First-principles data

According to PET-OMat-S (machine-learned potential), MnFe2PdNi12 (R-3m, No. 166) has a volume of the unit cell (hexagonal axes, 48 atoms) of 544.3 Å³.

At the PET-MAD-S 1.6 (machine-learned potential) level, AgCu3InBi (P-6m2, No. 187) shows a volume of the unit cell (Z = 1) of 108.1 Å³ and a volume per atom of 18.02 Å³.

According to PBE, monostrontium ruthenate (SrRuO3) (Imma, No. 74) has a volume of the unit cell (Z = 4) of 249.0 Å³.

According to r2SCAN, Sr2FeAuS4 (P4/mmm, No. 123) has a volume of the unit cell (Z = 1) of 183.4 Å³ and a volume per atom of 22.93 Å³.

At the PET-OMat-S+D3(BJ) (machine-learned potential) level, cesium hexafluorotitanate(IV) (Cs2TiF6) (P-3m1, No. 164) shows a volume of the unit cell (Z = 1) of 169.6 Å³ and a volume per atom of 18.84 Å³.

According to PET-MAD-S 1.6 (machine-learned potential), BaAuIn3 (I4mm, No. 107) has a volume of the unit cell of 278.4 Å³ and a number of atoms in the cell of 10.

According to LDA, Na2SrGeS4 (R3c, No. 161) has a volume of the unit cell (hexagonal axes) of 3133 Å³ and a number of atoms in the cell of 144.

According to r²SCAN+rVV10, YTe (P63/mmc) has a volume of the unit cell (4 atoms) of 117.2 Å³.

According to SevenNet-0 (machine-learned potential), Nb4Co7Cu (P2/m, No. 10) has a volume of the unit cell (12 atoms) of 154.7 Å³.

According to r2SCAN, Hf3MnCo8 (R3m, No. 160) has a volume of the unit cell (hexagonal axes, Z = 3) of 476.6 Å³.

According to r²SCAN+rVV10, Tl3OCl (C2/m, No. 12) has a volume of the unit cell of 498.6 Å³, a number of atoms in the cell of 20 and a volume per atom of 24.93 Å³.

At the rVV10 level, silver(I) dicyanamide (AgC2N3) (Cmcm, No. 63) (remark: doubtful: it relaxed to a cell whose proportions differ from the given one's by over 8%) shows a volume of the unit cell (24 atoms) of 339.4 Å³.